DFT results

Calculations on BaCu2Ga5 (Immm) with r2SCAN meta-GGA yield an energy above the convex hull of 66 meV atom⁻¹, a cohesive energy per atom of 3.30 eV atom⁻¹, a DOS(EF) of 0.33 per eV per atom, an unrenormalized Sommerfeld coefficient γ0 of 6.16 mJ/(mol K²) and a mass per unit volume of 6.80 g/cc.